When sodium terbium hafnium oxide (Na₃TbHfO₅) (C2/m) is calculated with DFT-r2SCAN, the mass density is 6.29 g cm⁻³ and the decomposition energy ΔEd (compound minus competing phases) is 28 meV/atom.
We ran PET-OMat-S (machine-learned potential) on the Mo-Ir compound Mo₃Ir (Pm3̄n) (+1% axial strain in the [111] direction) and found that its volume is 16 Å³/atom.
When Mg₄MnTe₄Se (I4̄) is calculated with r2SCAN+rVV10, the electron effective mass mn* (density of states) is 1.5 m₀, the effective density of states in the conduction band at 300 K is 4.7e+19 per cm³, the energy of the next same-spin conduction band above the lowest conduction band is 0.00 eV, the mh* is 2.8 m₀, the effective hole mass for density of states calculations is 6.6 m₀ and the hole effective density of states (Nv) at 300 K is 4.2e+20 per cm³.
We ran DFT-r2SCAN on the Ba-Pd-Cu compound Ba₂Pd₂Cu (C2/c) and found that its ε″ (interband, 3 eV) is 10 and its ε″ (interband, 5 eV) is 5.0.
When Co3GaN (Pm-3m) is calculated with DFT-r2SCAN, the avg. Bader charge (Co) is 0.35 e, the avg. Bader charge (Ga) is 0.30 e and the avg. Bader charge (N) is -1.35 e.
We ran HSE06 + SOC on CB electrons in ScGeSe₃ (Cmc2₁) and found that its Seebeck coefficient at 900 K and a carrier concentration of 1e+18 cm⁻³ is 3 μV K⁻¹, its Seebeck coefficient at 900 K and a carrier concentration of 1e+19 cm⁻³ is 3 μV K⁻¹, its Seebeck coefficient at 900 K and a carrier concentration of 1e+20 cm⁻³ is 3 μV K⁻¹ and its Seebeck coefficient at 900 K and a carrier concentration of 1e+21 cm⁻³ is 3 μV K⁻¹.
When cesium sodium cadmium fluoride (Cs₄NaCd₃F₁₂) (Im3̄m) is calculated with DFT-HSE06, the calculated bandgap energy is 0.0 eV.
We ran DFT-HSE06 on the Fe-Pt-Co-Pd compound Fe₈Pt₆CoPd (P1̄) (pressure: 10 GPa) and found that its calculated bandgap energy is 0.0 eV.
We ran DFT-r2SCAN on scandium monotelluride (ScTe) (P6₃/mmc) (pressure: 3 GPa) (remark: without LO-TO splitting) and found that its highest-frequency Γ mode without LO–TO splitting is 237 cm^-1.
When Ti6RhTe2 (P-62m) is calculated with DFT-r2SCAN, the elastic shear modulus is 59.9 GPa, the Young's modulus is 156 GPa, the Poisson's ratio σ is 0.30, the mass density is 6.68 g cm⁻³, the bulk modulus is 131 GPa and the universal anisotropy index A^U is 0.11.
We ran Stillinger-Weber (force field) on ordered Cd₀.₂Hg₀.₆Zn₀.₂S₀.₂Te₀.₈ (Cm) and found that its volume is 31 Å³/atom.
We ran r2SCAN+rVV10 with HSE06 band edges on a rhombohedral LaSb₅O₁₂(101̄4)/cubic InP(110) heterostructure and found that its VBM of LaSb₅O₁₂ relative to InP is -2.47 eV and its CBM of LaSb₅O₁₂ relative to InP is 0.85 eV.
We ran r2SCAN+rVV10 shifted to the HSE06 gap on cesium samarium erbium selenide (Cs₃SmEr₂Se₆) (C2/m) and found that its long-wavelength index of refraction is 2.29, its ε∞ is 5.22, its refractive index at a wavelength of 589 nm is 2.43, its static electronic birefringence is 0.071, its birefringence at a wavelength of 589 nm is 0.100 and its Abbe's number is 11.
When the Sr-Cu compound Sr₂Cu₃ (Cmcm) is calculated with DFT-r2SCAN, the volume-specific absorption cross-section σ_abs/V of a small sphere in H₂O (400–700 nm) is 30 μm²/μm³ and the volume-specific absorption cross-section σ_abs/V of a small sphere in H₂O (700–1350 nm) is 7.8 μm²/μm³.
We ran DFT-r2SCAN on thallium palladium indium fluoride (TlPdInF₆) (C2) and found that its average electron effective mass is 18.00 m₀.
We ran DFT (LDA) on strontium calcium selenide (SrCa₂Se₃) (P3̄m1) and found that its calculated lowest direct bandgap is 2.816 eV.